Within DFT-r2SCAN, Ga2 Pt1 Zr5 [I4/mcm] is found to have a cell volume of 642.6 Å³ and a number of atoms in the cell of 32.
S12 W2 Y5 [C2/m] was studied in DFT-r2SCAN, where its cell volume (38 atoms) equals 864.5 Å³ and its volume per atom equals 22.75 Å³.
Within DFT-PBEsol, Cs2 F6 Rh1 [P-3m1] is found to have a cell volume (9 atoms) of 164.0 Å³.
Ga1 Rh3 Y4 [Pmm2] was studied in DFT-r2SCAN, where its cell volume equals 174.2 Å³ and its number of formula units Z equals 1.
Within r2SCAN+rVV10, Cl6 Cs4 Ra1 [R-3c] is found to have a cell volume (hexagonal axes, Z = 6) of 2590 Å³ and a volume per atom of 39.25 Å³.
Co2 K2 O3 [C2/m] was studied in DFT-r2SCAN, where its cell volume equals 240.2 Å³ and its number of atoms in the cell equals 14.
Ga1 Hf2 N1 [R-3m] was studied in r2SCAN+D3(BJ)-ATM, where its cell volume (hexagonal axes) equals 182.9 Å³ and its number of formula units Z equals 3.
Within DFT-r2SCAN, Al1 Zr5 [Cmmm] is found to have a cell volume (Z = 2) of 262.1 Å³.
Within r2SCAN+rVV10, Cs2 O5 Se2 [C2/c] is found to have a cell volume (36 atoms) of 789.5 Å³ and a volume per atom of 21.93 Å³.
Pd6In3HfGa2 [Cmmm] was studied in DFT-r2SCAN, where its cell volume equals 398.5 Å³ and its number of atoms in the cell equals 24.
Within MEAM (force field), Al1 Ni1 [C2/m] is found to have a cell volume (Z = 6) of 148.6 Å³.
Ca2PdPtIn12 [I4/mmm] was studied in DFT-PBEsol, where its cell volume (Z = 2) equals 795.0 Å³.
Within DFT-r2SCAN, Li4CdO3 [Cm] is found to have a cell volume of 160.3 Å³ and a number of formula units Z of 2.
Within MACE-MPA-0 (machine-learned potential), Ga3 Mg2 Pd2 [C2/m] is found to have a cell volume (Z = 2) of 244.3 Å³.
Within DFT-HSE06, Ag1 I6 Na1 Sn2 [R3] is found to have a cell volume (hexagonal axes, 30 atoms) of 1215 Å³.
Within RPBE, alpha-MoSi2 is found to have a cell volume of 82.50 Å³ and a number of formula units Z of 2.